Q: What does the study of doping limits (r2SCAN, against HSE06's band edges) give for triclinic V₂Mg₂O₇?
A: The n-type Fermi-level limit below EC is 0.16 eV and the p-type doping limit relative to the valence band maximum is 1.92 eV.